Crystal; Space group; Functional; Absorption edge at α = 10 μm⁻¹ [eV]; Spectral reflectance at 589 nm [%]; Refractive index at 589 nm; Optical extinction coefficient at a wavelength of 589 nm; Refractive index at 193 nm; Optical extinction coefficient at a wavelength of 193 nm
Bi2O2S; Pnnm; DFT (PBEsol); 1.974; 38.97; 4.227; 0.618; 1.237; 2.007